Q: What does r²SCAN give for La4ScZn5 (#123)?
A: The average Sc spin magnetic moment within the atomic sphere is 0.10 μ_B.

Q: What does r²SCAN give for TiVZn (#11)?
A: The average V spin magnetic moment within the atomic sphere is 1.31 μ_B.

Q: What does r²SCAN give for Ti5FeRh4 (#123)?
A: The average Fe spin magnetic moment within the atomic sphere is 1.72 μ_B.